Simulation summary

According to vdW-DF2, ordered Mg<sub>0.5</sub>Zn<sub>0.5</sub>Sc in P4mm, tetragonal has a density of states within about 0.2 eV of the Fermi energy of 1.230 states/eV per atom and an average Fermi velocity of 2.705 10⁵ m/s. At the DFT (PBEsol) level, titanium zirconium oxide (Ti<sub>2</sub>Zr<sub>2</sub>O) in P4/mmm, tetragonal shows a density of states within about 0.2 eV of the Fermi energy of 1.097 states/eV per atom, a G<sub>Hill</sub> of 70.47 GPa, a Young's modulus (Voigt–Reuss–Hill average) of 182.5 GPa, a second-order elastic constant C<sub>11</sub> of 251.6 GPa, a second-order elastic constant C<sub>12</sub> of 85.51 GPa and a second-order elastic constant C<sub>13</sub> of 105.7 GPa. At the DFT (PBEsol) level, Zr2N2Te in P63/mmc (+2% biaxial strain in the (0001) plane, other dimensions held) shows a density of states within about 0.2 eV of the Fermi energy of 0.126 states/eV per atom, a strain energy of 14.05 meV atom⁻¹ and an average in-plane normal stress (+ tensile, − compressive) of 6.539 GPa. At the GAM level, intermetallic Hf<sub>4</sub>W in I4/m, tetragonal shows a density of states within about 0.2 eV of the Fermi energy of 1.451 states/eV per atom.